First-principles data

- CsCl3 (R-3m): DFT-r2SCAN total spin moment 0.00 μB per formula unit
- ThIr3 (R-3m): r2SCAN+rVV10 total spin moment 0.00 μB per formula unit
- CaCoF5 (C2/m): CAM-B3LYP total spin moment 0.00 μB per formula unit
- BeGa2SiN4 (I-42m): DFT-r2SCAN total spin moment 0.00 μB per formula unit